First-principles data

Q: What does r2SCAN give for La2O2Te [I4/mmm]?
A: The lattice contribution to the thermal conductivity at 300 K, maximized over direction (Boltzmann equation, r2SCAN functional) is 9.60 W/mK.

Task: estimate the r²SCAN+rVV10 result for ordered ZnSn₀.₅Ge₀.₅P₂ [I-4].
Answer: lattice contribution to the thermal conductivity at 300 K, maximized over direction (Boltzmann equation, r2SCAN functional) 34.67 W/mK

Q: What does r2SCAN give for pre-perovskite PTO [I4/m] (temperature: 300)?
A: The lattice contribution to the thermal conductivity at 300 K, maximized over direction (Boltzmann equation, r2SCAN functional) is 2.77 W/mK, the average LTC at 300 K excluding isotope scattering, from r2SCAN Boltzmann transport calculations is 1.63 W/mK, the proportion of heat-carrying phonon scattering due to four-phonon interactions in an r2SCAN BTE calculation at 300 K is 22.8 %, the MFP below which phonons contribute 50% of κ_lat at 300 K (r²SCAN, BTE) is 3.6 nm, the aa component of the lattice thermal conductivity tensor at 300 K (BTE with r2SCAN force constants) is 1.05 W/mK and the lattice thermal conductivity along the b axis at 300 K (BTE, r2SCAN) is 1.05 W/mK.
When PbTiO3 (P4mm) is measured, the thermal conductivity is 2 W/(m K) (single crystal).

Task: estimate the r²SCAN+rVV10 result for Ba₂CdAsP [Cmc2₁].
Answer: lattice contribution to the thermal conductivity at 300 K, maximized over direction (Boltzmann equation, r2SCAN functional) 2.42 W/mK